Computed values

r2SCAN + spin-orbit coupling gives Mg2Sr2P3 (space group C2/m) (remark: The undoped crystal's own electrons and holes change the coefficient by 10 μV/K or more up to 10¹⁹ per cm³ at 900 K, and the second set's often at heavier doping and lower temperature too. Those values hang on the gap, and on giving electrons and holes the same relaxation time. r2SCAN usually makes a gap too narrow. HSE06 gives these bands a gap of 1.10 eV) a Seebeck coefficient S of the undoped material in its most conductive direction at 600 K of 61 μV/K, a Seebeck coefficient S of the undoped material in its most conductive direction at 900 K of 53 μV/K, an undoped Seebeck coefficient along the second-best conducting direction at 600 K of -349 μV/K, an undoped Seebeck coefficient along the second-best conducting direction at 900 K of -265 μV/K, an undoped Seebeck coefficient along the third-best conducting direction at 600 K of -83 μV/K and an undoped Seebeck coefficient along the third-best conducting direction at 900 K of -156 μV/K.
r²SCAN gives BiSc2Se (space group P6_3/mmc) a total magnetic moment per atom of 0.00 μB per atom.
PBEsol+DMFT gives CrMo2W2N5 (space group P3m1) (-1.5% strain applied along the [0001] axis) a largest lasting magnetic moment of any d shell in the paramagnetic regime of 1.672 μ_B, a largest instantaneous d-electron local moment of 2.522 μ_B and an effective mass enhancement of 1.979.
LDA gives MgGeAs2 (space group I-42d) (remark: doubtful: it includes the strain energy of another functional's geometry) a formation enthalpy of -0.24 eV/atom.
r2SCAN with HSE06 band edges predicts that interstitial H in Sc11Nb3O24 (space group P1) (in the growth that favours it most) has a formation energy in the +1 charge state with the Fermi level at the valence band maximum of -2.07 eV and a formation energy in the -1 charge state with the Fermi level at the valence band maximum of 5.27 eV.
r²SCAN predicts that GeTi3C3Sn (space group Amm2) has a softest optical mode frequency at q = 0 (negative if unstable) of 58.85 cm^-1.
r²SCAN predicts that AlAg2Ca6 (space group Fmmm) has a visible transmittance T_vis at a film thickness of 10 nm of 59 %, a hyperbolic spectral bandwidth Δ(ħω) of 0.00 eV and a ⟨ε_2^inter⟩ (800–2500 nm) of 33.
r2SCAN+U+rVV10 gives Fe2PbI8 (space group C2/m) a computed band gap of 1.37 eV.